Calculated properties

Task: estimate the PBEsol+DMFT result for tetragonal Ca2RhAgN [P4/mmm].
Answer: coefficient of the T-linear term in the electronic heat capacity 4.905 mJ/(mol K²)